Crystal, Symmetry, System, Method, Result
ordered Ga0.5Al0.5P, #115, "(001) biaxial strain, ε = +1%", DFT (PBEsol), bulk modulus B0 83 GPa
Na4IF3, Pm-3m, -, DFT (PBEsol), "relative permittivity εr (electronic contribution, averaged over directions) 2.270; orientationally averaged refractive index in the long-wavelength limit 1.507; birefringence Δn (ne − no) 0.000"
NaTl-type LiZn, Fd-3m, -, r2SCAN meta-GGA, "near-Fermi-level density of states (DOS, window half-width ≈ 0.2 eV) 0.288 states/eV per atom; average vF 10.76 10⁵ m/s"
KFe(OH)F3, #62, -, r2SCAN meta-GGA, density ρ 3.06 g/cm³; energy above the convex hull of competing phases 37 meV per atom; E_coh 4.21 eV/atom